{"compound": "BaPb2Te3", "space_group": "#71", "method": "r²SCAN+rVV10", "theoretical least direct gap with spin-orbit coupling [eV]": 0.85}